Computed values

Task: estimate the optPBE-vdW result for orthorhombic Ta6CP5 (Amm2, #38).
Answer: unit cell volume 413.2 Å³, number of atoms in the cell 24 and volume per atom 17.21 Å³

Q: What does GGA-PBEsol give for orthorhombic ordered Sc0.5In0.25Ga0.25N (Imm2, #44)?
A: The unit cell volume is 441.5 Å³, the number of atoms in the cell is 32 and the volume per atom is 13.80 Å³.

Task: estimate the GGA-PBEsol result for YFe2Si2 (I4/mmm).
Answer: unit cell volume 144.7 Å³ and number of formula units Z 2

Q: What does PET-MAD-S 1.6 (machine-learned potential) give for trigonal Cu3VTi2 (P3m1, #156)?
A: The unit cell volume is 81.73 Å³ and the number of atoms in the cell is 6.

Task: estimate the GGA-PBE result for monoclinic Co2HgO3 (Cm, #8).
Answer: unit cell volume (24 atoms) 343.6 Å³ and volume per atom 14.32 Å³

Q: What does rVV10 give for rhombohedral Sb4SeS2 (R-3m, #166)?
A: The unit cell volume (hexagonal axes, 21 atoms) is 589.6 Å³.

Q: What does GGA-PBEsol give for Mn (Fm-3m)?
A: The unit cell volume (4 atoms) is 41.40 Å³.

Q: What does AM05 give for trigonal Ge3Si (P-3m1, #164)?
A: The unit cell volume is 176.0 Å³ and the number of formula units Z is 2.

Q: What does PBE+D3 give for tetragonal Al2Ga (I4/mmm, #139)?
A: The unit cell volume (6 atoms) is 99.29 Å³ and the volume per atom is 16.55 Å³.

Q: What does r²SCAN give for monoclinic Al2Cu3Ca2 (C2/m, #12)?
A: The unit cell volume (14 atoms) is 274.4 Å³ and the volume per atom is 19.60 Å³.

Task: estimate the r²SCAN result for wurtzite mercury sulfide.
Answer: unit cell volume (Z = 2) 104.8 Å³

Q: What does r2SCAN+rVV10 give for monoclinic Sn2MgCl6 (C2/m, #12)?
A: The unit cell volume is 477.9 Å³ and the number of formula units Z is 2.

Q: What does r2SCAN+rVV10 give for Bi4Se5 (P-3m1)?
A: The unit cell volume (Z = 6) is 1595 Å³.

Q: What does r²SCAN give for Mg3La3Pt2Pd (P-62m)?
A: The unit cell volume is 212.7 Å³ and the number of atoms in the cell is 9.

Q: What does PBEsol, at 300 K with vibrations, on the crystal relaxed again in that give for rhodochrosite (manganese carbonate)?
A: The unit cell volume (hexagonal axes, Z = 6) is 304.2 Å³ and the volume per atom is 10.14 Å³.

Q: What does r²SCAN give for orthorhombic PbZnCdO4 (Imma, #74)?
A: The unit cell volume (Z = 4) is 377.2 Å³ and the volume per atom is 13.47 Å³.

Task: estimate the vdW-DF-cx result for CsCdSb (P4/nmm).
Answer: unit cell volume (6 atoms) 214.6 Å³ and volume per atom 35.77 Å³

Task: estimate the r2SCAN+rVV10 result for hexagonal Sn3Ba (P63/mmc, #194).
Answer: unit cell volume (8 atoms) 252.3 Å³

Task: estimate the r²SCAN result for Mg2Au3Al5 (Cmc21).
Answer: unit cell volume 714.4 Å³ and number of formula units Z 4

Q: What does r²SCAN give for monoclinic InAgAu4 (C2/m, #12)?
A: The unit cell volume is 217.3 Å³, the number of formula units Z is 2 and the volume per atom is 18.11 Å³.

Task: estimate the r²SCAN result for monoclinic In4YN5 (C2/m, #12).
Answer: unit cell volume (Z = 2) 260.6 Å³

Task: estimate the MACE-MPA-0 (machine-learned potential) result for hexagonal Al3MnNi2Y3 (P-62m, #189).
Answer: unit cell volume (Z = 1) 171.1 Å³

Task: estimate the PET-OMat-S (machine-learned potential) result for MgS (F-43m).
Answer: unit cell volume 184.8 Å³ and number of formula units Z 4

Q: What does revPBE give for PtNiCu2Al4 (Pmm2)?
A: The unit cell volume (Z = 1) is 108.4 Å³.